Zn3CdS4 (P-43m) / AM05 / unit cell volume 168.2 Å³ / number of formula units Z 1
trigonal Ni₈Co₃Fe (P-31m, no. 162) / MACE-MPA-0 (machine-learned potential) / unit cell volume (Z = 1) 132.6 Å³
orthorhombic magnesium gallium oxide (Pnma, no. 62) / DFT (PBEsol) / unit cell volume 266.5 Å³ / number of formula units Z 4 / volume per atom 9.518 Å³
trigonal AlGa₅P₆ (P3m1, no. 156) / DFT (PBE) / unit cell volume (12 atoms) 250.4 Å³
trigonal In₃Cu₃SeS₅ (P31m, no. 157) / hybrid DFT (HSE06) / unit cell volume 266.2 Å³ / number of formula units Z 1
rhombohedral CrInO₃ (R3c, no. 161) / r²SCAN+rVV10 / unit-cell volume (hexagonal axes) 326.7 Å³ / number of atoms in the cell 30
tetragonal SnCo₂Fe (P4/mmm, no. 123) / DFT (PBEsol) / unit cell volume 51.47 Å³ / number of atoms in the cell 4
orthorhombic PtRh₃V₂ (Cmmm, no. 65) / DFT (r2SCAN) / conventional cell volume 164.8 Å³ / number of formula units Z 2
C (Ia-3) / SCC-DFTB (tight binding) / cell volume V (16 atoms) 89.61 Å³
orthorhombic Na₂K₃I₅ (Immm, no. 71) / r²SCAN+rVV10 / cell volume V 778.2 Å³ / number of formula units Z 2
RbNaAgSeCl (Cmc21) / optB86b-vdW / cell volume V (20 atoms) 551.6 Å³ / volume per atom 27.58 Å³
monoclinic Ba₂CoI₆ (C2/m, no. 12) / r²SCAN+rVV10 / conventional cell volume 688.4 Å³ / number of atoms in the cell 18
monoclinic Sn₄S₂SeTe (Pm, no. 6) / optB88-vdW / cell volume V 241.0 Å³ / number of formula units Z 1 / volume per atom 30.12 Å³
hexagonal AuLaSi (P6₃mc, no. 186) / DFT (PBEsol) / cell volume (Z = 2) 135.6 Å³
Ti3MoN2 (C222) / DFT (PBE) / unit cell volume 301.5 Å³ / number of atoms in the cell 24
hexagonal NbCrS₄ (P-6m2, no. 187) / r²SCAN+rVV10 (remark: doubtful) / unit cell volume 107.5 Å³ / number of formula units Z 1
orthorhombic VTaN₂ (Pmm2, no. 25) / DFT (r2SCAN) / unit cell volume 38.87 Å³ / number of formula units Z 1
monoclinic CuSr₂Sb₂O₈ (C2/m, no. 12) / DFT (PBEsol) / conventional cell volume 440.8 Å³ / number of atoms in the cell 26
tetragonal ZrCaN₂ (I4₁/amd, no. 141) / DFT (r2SCAN) / volume of the conventional unit cell (16 atoms) 210.6 Å³
theta-TaN (P-6m2) / DFT (r2SCAN) / cell volume 21.54 Å³ / number of atoms in the cell 2
Pb2HgTe3 (Imm2) / PET-OMat-S (machine-learned potential) / unit cell volume 417.5 Å³ / number of atoms in the cell 12
hexagonal Pt₃NaB (P6/mmm, no. 191) / DFT (PBE) / cell volume V 151.2 Å³ / number of atoms in the cell 10
gamma-dimagnesium silicate / DFT (PBEsol) / unit cell volume (56 atoms) 531.2 Å³ / volume per atom 9.485 Å³
monoclinic CoNi₂MnB₂ (Cm, no. 8) / DFT (PBEsol) / unit cell volume 103.7 Å³ / number of formula units Z 2
rhombohedral NbLiSe₃ (R-3c, no. 167) / vdW-DF-cx / unit cell volume (hexagonal axes) 670.6 Å³ / number of formula units Z 6
rhombohedral GeAs₂Te₄ (R-3m, no. 166) / r²SCAN+rVV10 / unit cell volume (hexagonal axes, 21 atoms) 583.4 Å³
hexagonal NiFeP (P-62m, no. 189) / DFT (r2SCAN) / conventional cell volume 98.37 Å³ / number of formula units Z 3
tetragonal AuPdSc (I4mm, no. 107) / DFT (r2SCAN) / unit-cell volume (6 atoms) 105.4 Å³ / volume per atom 17.57 Å³
MnCo3B2 (Fmm2) / DFT (PBEsol) / unit cell volume (Z = 4) 205.7 Å³
rhombohedral niobium(IV) selenide (R-3m, no. 166) / r²SCAN+D3(BJ) / unit cell volume (hexagonal axes, Z = 3) 201.4 Å³
Ruddlesden–Popper Ti₂Sr₃O₇ / DFT (PBEsol) / unit cell volume 306.5 Å³ / number of atoms in the cell 24 / volume per atom 12.77 Å³
Co2AlGe (Fm-3m) / DFT (r2SCAN) / unit-cell volume 184.0 Å³ / number of atoms in the cell 16